First-principles data

Calculations on monoclinic F8 Fr1 Pu2 (C2/m) with r2SCAN yield an energy above the convex hull of 0.0 meV per atom, a DOS at the Fermi level of 0.76 per eV per atom, a band value of the electronic specific heat coefficient of 19.8 mJ/(mol K²), a crystallographic density D<sub>x</sub> of 7.79 g cm⁻³ and a ΔE<sub>f</sub> with SOC of -3.887 eV per atom. With r²SCAN+rVV10, we obtain for PdS2O6F2 (P-3) a phonon entropy at 50 K of 26 J/(mol K), a phonon entropy at 100 K of 74 J/(mol K), a phonon entropy at 200 K of 156 J/(mol K), a phonon entropy at 298 K of 221 J/(mol K), a phonon entropy at 600 K of 367 J/(mol K) and a phonon entropy at 1000 K of 495 J/(mol K). With a learned potential, harmonic, at constant volume, without any electrons' part, on a structure that the potential relaxed and DFT didn't, we obtain for rhombohedral La1 O3 Tl1 (R-3) a lattice specific heat C<sub>v</sub> at 298 K (harmonic phonons, ML potential) of 107.0 J/(mol K). Calculations on tetragonal Co3 Mo1 Pt3 Ti1 (P-4m2) (-2.25% (001) biaxial strain) with PBEsol+DMFT yield a Sommerfeld coefficient γ of 46.672 mJ/(mol K²). With r2SCAN, we obtain for Mg5Rh2 (R-3m) an energy above the convex hull of 0.0 meV per atom, a cohesive energy (E<sub>coh</sub>) of 3.16 eV per atom, a DOS at the Fermi level of 0.25 per eV per atom, a band value of the electronic specific heat coefficient of 4.13 mJ/(mol K²) and a crystallographic density D<sub>x</sub> of 4.50 g cm⁻³. Calculations on orthorhombic Al3 Co1 Hf1 (Pnma) with r2SCAN yield an energy above the convex hull of 105 meV per atom, a cohesive energy (E<sub>coh</sub>) of 4.79 eV per atom, a DOS at the Fermi level of 0.55 per eV per atom, a band value of the electronic specific heat coefficient of 6.55 mJ/(mol K²), a crystallographic density D<sub>x</sub> of 6.79 g cm⁻³ and a ΔE<sub>f</sub> with SOC of -0.417 eV per atom. With r2SCAN, we obtain for orthorhombic La1 Pd3 Y1 (Cmcm) an energy above the convex hull of 54 meV per atom, a cohesive energy (E<sub>coh</sub>) of 4.92 eV per atom, a DOS at the Fermi level of 0.56 per eV per atom, a band value of the electronic specific heat coefficient of 6.60 mJ/(mol K²) and a crystallographic density D<sub>x</sub> of 8.05 g cm⁻³. With r²SCAN+rVV10, we obtain for rhombohedral Ba3 Bi2 S4 Te2 (R-3m) a phonon entropy at 50 K of 85 J/(mol K), a phonon entropy at 100 K of 205 J/(mol K), a phonon entropy at 200 K of 368 J/(mol K), a phonon entropy at 298 K of 473 J/(mol K), a phonon entropy at 600 K of 662 J/(mol K) and a phonon entropy at 1000 K of 801 J/(mol K). Calculations on orthorhombic Co1 Ru2 V3 (Cmmm) with r2SCAN yield an energy above the convex hull of 30 meV per atom, a cohesive energy (E<sub>coh</sub>) of 5.49 eV per atom, a DOS at the Fermi level of 0.72 per eV per atom, a band value of the electronic specific heat coefficient of 10.20 mJ/(mol K²) and a crystallographic density D<sub>x</sub> of 8.82 g cm⁻³. Calculations on cubic Ga1 S8 Zr4 (F-43m) with r2SCAN yield an energy above the convex hull of 43 meV per atom, a cohesive energy (E<sub>coh</sub>) of 5.41 eV per atom, a DOS at the Fermi level of 0.50 per eV per atom, a band value of the electronic specific heat coefficient of 15.2 mJ/(mol K²) and a crystallographic density D<sub>x</sub> of 4.00 g cm⁻³. With r2SCAN, we obtain for Sc4NiPt5 (C2/m) an energy above the convex hull of 33 meV per atom, a cohesive energy (E<sub>coh</sub>) of 6.06 eV per atom, a DOS at the Fermi level of 0.57 per eV per atom, a band value of the electronic specific heat coefficient of 13.5 mJ/(mol K²), a crystallographic density D<sub>x</sub> of 11.66 g cm⁻³ and a ΔE<sub>f</sub> with SOC of -1.118 eV per atom. Calculations on monoclinic B2 Co1 F8 (C2/c) with r²SCAN+U+rVV10 yield a phonon entropy at 50 K of 26 J/(mol K), a phonon entropy at 100 K of 72 J/(mol K), a phonon entropy at 200 K of 154 J/(mol K), a phonon entropy at 298 K of 221 J/(mol K), a phonon entropy at 600 K of 373 J/(mol K) and a phonon entropy at 1000 K of 500 J/(mol K). Calculations on triclinic O2 Sr1 (P1) with r²SCAN, harmonic, at constant volume yield a r2SCAN harmonic phonon heat capacity at 298 K of 62.1 J/(mol K). Experiment gives O2 Sr1 (I4/mmm) a heat capacity of 16.5 cal/(mol K) (298.15 K). With r2SCAN, we obtain for Y2Pt3Sn5 (Ibam) an energy above the convex hull of 140 meV per atom, a cohesive energy (E<sub>coh</sub>) of 4.86 eV per atom, a DOS at the Fermi level of 0.32 per eV per atom, a band value of the electronic specific heat coefficient of 7.5 mJ/(mol K²), a crystallographic density D<sub>x</sub> of 9.90 g cm⁻³ and a ΔE<sub>f</sub> with SOC of -0.683 eV per atom. Calculations on cubic Bi1 La1 Ni1 (F-43m) with r2SCAN yield a heat capacity at constant volume (50 K) of 38.4 J/(mol K), a heat capacity at constant volume (100 K) of 62.1 J/(mol K), a heat capacity at constant volume (200 K) of 71.4 J/(mol K), a heat capacity at constant volume (298 K) of 73.2 J/(mol K), a heat capacity at constant volume (600 K) of 74.4 J/(mol K) and a heat capacity at constant volume (1000 K) of 74.7 J/(mol K). Calculations on Ba2PdPaO6 (P4/mmm) with r2SCAN yield an energy above the convex hull of 38 meV per atom, a cohesive energy (E<sub>coh</sub>) of 5.94 eV per atom, a DOS at the Fermi level of 0.08 per eV per atom, a band value of the electronic specific heat coefficient of 1.8 mJ/(mol K²), a crystallographic density D<sub>x</sub> of 7.56 g cm⁻³ and a ΔE<sub>f</sub> with SOC of -2.794 eV per atom. With r2SCAN, we obtain for tetragonal Fe2 In3 Y12 (I4/mmm) an energy above the convex hull of 24 meV per atom, a cohesive energy (E<sub>coh</sub>) of 4.12 eV per atom, a DOS at the Fermi level of 0.50 per eV per atom, a band value of the electronic specific heat coefficient of 19.9 mJ/(mol K²) and a crystallographic density D<sub>x</sub> of 5.27 g cm⁻³. Calculations on MgAg4Au5 (P4/mmm) with r2SCAN yield an energy above the convex hull of 35 meV per atom, a cohesive energy (E<sub>coh</sub>) of 3.20 eV per atom, a DOS at the Fermi level of 0.26 per eV per atom, a band value of the electronic specific heat coefficient of 6.1 mJ/(mol K²), a crystallographic density D<sub>x</sub> of 13.63 g cm⁻³ and a ΔE<sub>f</sub> with SOC of -0.164 eV per atom. Calculations on tetragonal Nb1 Ni15 Si4 (P4/mmm) with r2SCAN yield an energy above the convex hull of 12 meV per atom, a cohesive energy (E<sub>coh</sub>) of 5.14 eV per atom, a DOS at the Fermi level of 0.21 per eV per atom, a band value of the electronic specific heat coefficient of 9.8 mJ/(mol K²) and a crystallographic density D<sub>x</sub> of 8.40 g cm⁻³. With r2SCAN, we obtain for tetragonal Mg4 Mn1 Pt5 (P4/mmm) an energy above the convex hull of 10 meV per atom, a cohesive energy (E<sub>coh</sub>) of 4.72 eV per atom, a DOS at the Fermi level of 0.22 per eV per atom, a band value of the electronic specific heat coefficient of 5.1 mJ/(mol K²), a crystallographic density D<sub>x</sub> of 12.21 g cm⁻³ and a ΔE<sub>f</sub> with SOC of -0.835 eV per atom. With PBEsol+DMFT, we obtain for the (001) surface of HfCrP (Pnma) (7.5 Å film) a Sommerfeld coefficient γ of 7.044 mJ/(mol K²). Calculations on stoichiometric Cu<sub>9</sub>In<sub>4</sub> with r2SCAN yield a volumetric change from elements to compound of -9.65 %, an energy of formation ΔE<sub>f</sub> of -28.5 kJ/mol and an energy above competing phases of 18.6 kJ/mol. With r2SCAN, we obtain for rhombohedral Ca1 Cu1 Pd4 Sn2 (R-3m) an energy above the convex hull of 49 meV per atom, a cohesive energy (E<sub>coh</sub>) of 4.15 eV per atom, a DOS at the Fermi level of 0.42 per eV per atom, a band value of the electronic specific heat coefficient of 7.84 mJ/(mol K²), a crystallographic density D<sub>x</sub> of 8.86 g cm⁻³ and a ΔE<sub>f</sub> with SOC of -0.534 eV per atom. With r2SCAN, we obtain for tetragonal B2 Mn1 W2 (P4/mbm) an energy above the convex hull of 0.0 meV per atom, a cohesive energy (E<sub>coh</sub>) of 6.74 eV per atom, a DOS at the Fermi level of 0.33 per eV per atom, a band value of the electronic specific heat coefficient of 3.85 mJ/(mol K²), a crystallographic density D<sub>x</sub> of 13.91 g cm⁻³ and a ΔE<sub>f</sub> with SOC of -0.413 eV per atom. With r2SCAN, we obtain for molybdenum-copper-aluminum glass (42 at.% Mo, 36 at.% Cu and 22 at.% Al) (remark: a learned potential made the glass; the alloy has partly unmixed) a DOS at the Fermi level of 0.51 per eV per atom and an unrenormalized Sommerfeld coefficient γ of 1.4 ×10⁻⁴ k_B/K per atom. Calculations on tetragonal Cr1 Ni2 Rh5 (I4/mmm) with r2SCAN yield an energy above the convex hull of 25 meV per atom, a cohesive energy (E<sub>coh</sub>) of 5.05 eV per atom, a DOS at the Fermi level of 1.01 per eV per atom, a band value of the electronic specific heat coefficient of 18.96 mJ/(mol K²) and a crystallographic density D<sub>x</sub> of 10.96 g cm⁻³. Calculations on cubic Ag2 O7 Pt2 (Fd-3m) with r2SCAN yield an energy above the convex hull of 12 meV per atom, a cohesive energy (E<sub>coh</sub>) of 3.77 eV per atom, a DOS at the Fermi level of 0.28 per eV per atom, a band value of the electronic specific heat coefficient of 7.3 mJ/(mol K²), a crystallographic density D<sub>x</sub> of 9.39 g cm⁻³ and a ΔE<sub>f</sub> with SOC of -0.429 eV per atom. Calculations on Hf3TiN (Pm-3m) with PBEsol+DMFT yield a Sommerfeld coefficient γ of 15.020 mJ/(mol K²). Calculations on cubic Ba2 Ga1 O6 Sb1 (Fm-3m) with PBEsol yield a frequency of the lowest Γ-point optical mode (negative values denote imaginary frequencies) of 108.5 cm^-1, a linear CTE α<sub>avg</sub> (300 K) of 11.12 ppm/K, a heat-capacity-weighted average of the mode Grüneisen parameters at 300 K of 1.943, a heat capacity C<sub>p</sub> at 300 K of 210.9 J/(mol K) and a S at 298.15 K of 231.3 J/(mol K). With r2SCAN, we obtain for rhombohedral S1 Sb1 Ti2 (R3m) an energy above the convex hull of 112 meV per atom, a cohesive energy (E<sub>coh</sub>) of 4.71 eV per atom, a DOS at the Fermi level of 0.65 per eV per atom, a band value of the electronic specific heat coefficient of 6.12 mJ/(mol K²), a crystallographic density D<sub>x</sub> of 5.83 g cm⁻³ and a ΔE<sub>f</sub> with SOC of -0.997 eV per atom. Calculations on tetragonal Al1 Nb2 (P4<sub>2</sub>/mnm) with r2SCAN yield an energy above the convex hull of 0.0 meV per atom, a cohesive energy (E<sub>coh</sub>) of 5.83 eV per atom, a DOS at the Fermi level of 0.61 per eV per atom, a band value of the electronic specific heat coefficient of 4.32 mJ/(mol K²) and a crystallographic density D<sub>x</sub> of 6.89 g cm⁻³. When it is measured, the density is 6.9 g/cm³. With r2SCAN, we obtain for Th2CoC (Cmcm) an energy above the convex hull of 9 meV per atom, a cohesive energy (E<sub>coh</sub>) of 6.35 eV per atom, a DOS at the Fermi level of 0.58 per eV per atom, a band value of the electronic specific heat coefficient of 5.44 mJ/(mol K²), a crystallographic density D<sub>x</sub> of 11.24 g cm⁻³ and a ΔE<sub>f</sub> with SOC of -0.313 eV per atom.